{"formula": "CdAl₂SeS₃", "sg": "P1, triclinic", "xc": "r²SCAN", "F_vib(50 K) [meV per atom]": 44, "F_vib(100 K) [meV per atom]": 40, "F_vib(200 K) [meV per atom]": 25, "F_vib(600 K) [meV per atom]": -118, "F_vib(1000 K) [meV per atom]": -332}
{"formula": "DyCoSn2", "sg": "P-1", "xc": "r²SCAN", "F_vib(50 K) [meV per atom]": 23, "F_vib(100 K) [meV per atom]": 17, "F_vib(200 K) [meV per atom]": -8, "F_vib(298 K) [meV per atom]": -45, "F_vib(600 K) [meV per atom]": -201, "F_vib(1000 K) [meV per atom]": -468}
{"formula": "Dy2Be2GeO7", "sg": "P-421m", "xc": "r²SCAN", "F_vib(50 K) [meV per atom]": 83, "F_vib(100 K) [meV per atom]": 82, "F_vib(200 K) [meV per atom]": 74, "F_vib(298 K) [meV per atom]": 60, "F_vib(600 K) [meV per atom]": -14, "F_vib(1000 K) [meV per atom]": -166}
{"formula": "Hf₅Ge₃", "sg": "P6₃/mcm, hexagonal", "xc": "r²SCAN", "F_vib(50 K) [meV per atom]": 27, "F_vib(100 K) [meV per atom]": 23, "F_vib(200 K) [meV per atom]": 2, "F_vib(298 K) [meV per atom]": -30, "F_vib(600 K) [meV per atom]": -172, "F_vib(1000 K) [meV per atom]": -420}
{"formula": "M-yttrium orthotantalate", "sg": "C2/c, monoclinic", "xc": "r²SCAN", "F_vib(50 K) [meV per atom]": 68, "F_vib(100 K) [meV per atom]": 67, "F_vib(200 K) [meV per atom]": 58, "F_vib(298 K) [meV per atom]": 42, "F_vib(600 K) [meV per atom]": -44, "F_vib(1000 K) [meV per atom]": -212}
{"formula": "LaMg₃As₃", "sg": "R-3, rhombohedral", "xc": "r2SCAN+rVV10", "F_vib(50 K) [meV per atom]": 33, "F_vib(100 K) [meV per atom]": 29, "F_vib(200 K) [meV per atom]": 12, "F_vib(298 K) [meV per atom]": -17, "F_vib(600 K) [meV per atom]": -146, "F_vib(1000 K) [meV per atom]": -378}
{"formula": "YMnTe₃", "sg": "P2₁/m, monoclinic", "xc": "r2SCAN+rVV10", "F_vib(50 K) [meV per atom]": 19, "F_vib(100 K) [meV per atom]": 12, "F_vib(200 K) [meV per atom]": -15, "F_vib(298 K) [meV per atom]": -55, "F_vib(600 K) [meV per atom]": -221, "F_vib(1000 K) [meV per atom]": -500}
{"formula": "Tb₂Co(SO₄)₂(TeO₃)₂", "sg": "P-1, triclinic", "xc": "r2SCAN+U", "F_vib(50 K) [meV per atom]": 79, "F_vib(100 K) [meV per atom]": 77, "F_vib(200 K) [meV per atom]": 66, "F_vib(298 K) [meV per atom]": 49, "F_vib(600 K) [meV per atom]": -38, "F_vib(1000 K) [meV per atom]": -206}
{"formula": "CoPt₈", "sg": "I4/mmm, tetragonal", "xc": "r²SCAN", "F_vib(50 K) [meV per atom]": 23, "F_vib(100 K) [meV per atom]": 18, "F_vib(200 K) [meV per atom]": -6, "F_vib(298 K) [meV per atom]": -41, "F_vib(600 K) [meV per atom]": -192, "F_vib(1000 K) [meV per atom]": -453}
{"formula": "KMgTiCl6", "sg": "C2/c", "xc": "r2SCAN+U+rVV10", "F_vib(50 K) [meV per atom]": 32, "F_vib(100 K) [meV per atom]": 27, "F_vib(200 K) [meV per atom]": 7, "F_vib(298 K) [meV per atom]": -24, "F_vib(600 K) [meV per atom]": -162, "F_vib(1000 K) [meV per atom]": -403}
{"formula": "LaCr₂Al₂₀", "sg": "Fd-3m, cubic", "xc": "r²SCAN", "F_vib(50 K) [meV per atom]": 43, "F_vib(100 K) [meV per atom]": 41, "F_vib(200 K) [meV per atom]": 29, "F_vib(298 K) [meV per atom]": 7, "F_vib(600 K) [meV per atom]": -101, "F_vib(1000 K) [meV per atom]": -302}
{"formula": "GaAl₂Te₃", "sg": "C2/m, monoclinic", "xc": "r2SCAN+rVV10", "F_vib(50 K) [meV per atom]": 30, "F_vib(100 K) [meV per atom]": 25, "F_vib(200 K) [meV per atom]": 2, "F_vib(298 K) [meV per atom]": -32, "F_vib(600 K) [meV per atom]": -177, "F_vib(1000 K) [meV per atom]": -428}
{"formula": "CaLaAsSe", "sg": "R3m, rhombohedral", "xc": "r2SCAN+rVV10", "F_vib(50 K) [meV per atom]": 25, "F_vib(100 K) [meV per atom]": 20, "F_vib(200 K) [meV per atom]": -2, "F_vib(298 K) [meV per atom]": -35, "F_vib(600 K) [meV per atom]": -181, "F_vib(1000 K) [meV per atom]": -435}
{"formula": "AgCuPS₄", "sg": "I-4, tetragonal", "xc": "r²SCAN", "F_vib(50 K) [meV per atom]": 41, "F_vib(100 K) [meV per atom]": 37, "F_vib(200 K) [meV per atom]": 18, "F_vib(298 K) [meV per atom]": -10, "F_vib(600 K) [meV per atom]": -137, "F_vib(1000 K) [meV per atom]": -364}
{"formula": "CuCoGeS₄", "sg": "Imma, orthorhombic", "xc": "r²SCAN", "F_vib(50 K) [meV per atom]": 47, "F_vib(100 K) [meV per atom]": 45, "F_vib(200 K) [meV per atom]": 34, "F_vib(298 K) [meV per atom]": 13, "F_vib(600 K) [meV per atom]": -90, "F_vib(1000 K) [meV per atom]": -284}
{"formula": "Ca₂BiScO₆", "sg": "P2₁/c, monoclinic", "xc": "r²SCAN", "F_vib(50 K) [meV per atom]": 59, "F_vib(100 K) [meV per atom]": 58, "F_vib(200 K) [meV per atom]": 48, "F_vib(298 K) [meV per atom]": 31, "F_vib(600 K) [meV per atom]": -60, "F_vib(1000 K) [meV per atom]": -237}
{"formula": "Rb₂SiS₃", "sg": "C2/m, monoclinic", "xc": "r2SCAN+rVV10", "F_vib(50 K) [meV per atom]": 36, "F_vib(100 K) [meV per atom]": 31, "F_vib(200 K) [meV per atom]": 8, "F_vib(298 K) [meV per atom]": -24, "F_vib(600 K) [meV per atom]": -165, "F_vib(1000 K) [meV per atom]": -409}
{"formula": "SrBiO₂F", "sg": "P2₁/m, monoclinic", "xc": "r²SCAN", "F_vib(50 K) [meV per atom]": 45, "F_vib(100 K) [meV per atom]": 42, "F_vib(200 K) [meV per atom]": 26, "F_vib(298 K) [meV per atom]": 0.0, "F_vib(600 K) [meV per atom]": -117, "F_vib(1000 K) [meV per atom]": -331}
{"formula": "YCuTe2", "sg": "P3m1", "xc": "r2SCAN+rVV10", "F_vib(50 K) [meV per atom]": 21, "F_vib(100 K) [meV per atom]": 15, "F_vib(200 K) [meV per atom]": -12, "F_vib(298 K) [meV per atom]": -49, "F_vib(600 K) [meV per atom]": -210, "F_vib(1000 K) [meV per atom]": -482}
{"formula": "Bi4Ru2O11", "sg": "P-1", "xc": "r²SCAN", "F_vib(50 K) [meV per atom]": 55, "F_vib(100 K) [meV per atom]": 53, "F_vib(200 K) [meV per atom]": 40, "F_vib(298 K) [meV per atom]": 19, "F_vib(600 K) [meV per atom]": -84, "F_vib(1000 K) [meV per atom]": -276}
{"formula": "perovskite SmRhO₃", "xc": "r²SCAN", "F_vib(50 K) [meV per atom]": 63, "F_vib(100 K) [meV per atom]": 61, "F_vib(200 K) [meV per atom]": 52, "F_vib(298 K) [meV per atom]": 34, "F_vib(600 K) [meV per atom]": -55, "F_vib(1000 K) [meV per atom]": -229}
{"formula": "silver(I) dicyanamide", "sg": "P3₁21, trigonal", "xc": "r2SCAN+rVV10", "F_vib(50 K) [meV per atom]": 109, "F_vib(100 K) [meV per atom]": 105, "F_vib(200 K) [meV per atom]": 90, "F_vib(298 K) [meV per atom]": 68, "F_vib(600 K) [meV per atom]": -31, "F_vib(1000 K) [meV per atom]": -211}
{"formula": "Cs2BaThS4", "sg": "P2/m", "xc": "r2SCAN+rVV10", "F_vib(50 K) [meV per atom]": 24, "F_vib(100 K) [meV per atom]": 17, "F_vib(200 K) [meV per atom]": -8, "F_vib(298 K) [meV per atom]": -45, "F_vib(600 K) [meV per atom]": -203, "F_vib(1000 K) [meV per atom]": -471}
{"formula": "Ni2W(CN)8", "sg": "I4/mcm", "xc": "r²SCAN", "F_vib(50 K) [meV per atom]": 113, "F_vib(100 K) [meV per atom]": 112, "F_vib(200 K) [meV per atom]": 104, "F_vib(298 K) [meV per atom]": 89, "F_vib(600 K) [meV per atom]": 14, "F_vib(1000 K) [meV per atom]": -135}
{"formula": "C₁₀H₈MnO₆", "sg": "C2/c, monoclinic", "xc": "r2SCAN+rVV10", "F_vib(50 K) [meV per atom]": 189, "F_vib(100 K) [meV per atom]": 188, "F_vib(200 K) [meV per atom]": 182, "F_vib(298 K) [meV per atom]": 172, "F_vib(600 K) [meV per atom]": 120, "F_vib(1000 K) [meV per atom]": 13}
{"formula": "Mg₂CrV₃O₈", "sg": "R-3, rhombohedral", "xc": "r2SCAN+U", "F_vib(50 K) [meV per atom]": 75, "F_vib(100 K) [meV per atom]": 74, "F_vib(200 K) [meV per atom]": 69, "F_vib(298 K) [meV per atom]": 57, "F_vib(600 K) [meV per atom]": -13, "F_vib(1000 K) [meV per atom]": -161}
{"formula": "Mg₂MnNbO₆", "sg": "P1, triclinic", "xc": "r2SCAN+U", "F_vib(50 K) [meV per atom]": 71, "F_vib(100 K) [meV per atom]": 70, "F_vib(200 K) [meV per atom]": 64, "F_vib(298 K) [meV per atom]": 50, "F_vib(600 K) [meV per atom]": -25, "F_vib(1000 K) [meV per atom]": -181}
{"formula": "Gd₂MgIrO₆", "sg": "P2₁/c, monoclinic", "xc": "r²SCAN", "F_vib(50 K) [meV per atom]": 61, "F_vib(100 K) [meV per atom]": 60, "F_vib(200 K) [meV per atom]": 50, "F_vib(298 K) [meV per atom]": 32, "F_vib(600 K) [meV per atom]": -59, "F_vib(1000 K) [meV per atom]": -237}
{"formula": "SnSb₄Te₇", "sg": "P-3m1, trigonal", "xc": "r2SCAN+rVV10", "F_vib(50 K) [meV per atom]": 14, "F_vib(100 K) [meV per atom]": 6, "F_vib(200 K) [meV per atom]": -27, "F_vib(298 K) [meV per atom]": -72, "F_vib(600 K) [meV per atom]": -254, "F_vib(1000 K) [meV per atom]": -555}
{"formula": "BaPtTeO₆", "sg": "P312, trigonal", "xc": "r²SCAN", "F_vib(50 K) [meV per atom]": 69, "F_vib(100 K) [meV per atom]": 66, "F_vib(200 K) [meV per atom]": 56, "F_vib(298 K) [meV per atom]": 39, "F_vib(600 K) [meV per atom]": -50, "F_vib(1000 K) [meV per atom]": -223}
{"formula": "sodium aluminum hydroxycarbonate", "sg": "Imma, orthorhombic", "xc": "r²SCAN", "F_vib(50 K) [meV per atom]": 142, "F_vib(100 K) [meV per atom]": 141, "F_vib(200 K) [meV per atom]": 135, "F_vib(298 K) [meV per atom]": 124, "F_vib(600 K) [meV per atom]": 64, "F_vib(1000 K) [meV per atom]": -62}
{"formula": "Sr₂CuO₂Cl", "sg": "R-3m, rhombohedral", "xc": "r²SCAN", "F_vib(50 K) [meV per atom]": 42, "F_vib(100 K) [meV per atom]": 38, "F_vib(200 K) [meV per atom]": 21, "F_vib(298 K) [meV per atom]": -6, "F_vib(600 K) [meV per atom]": -130, "F_vib(1000 K) [meV per atom]": -352}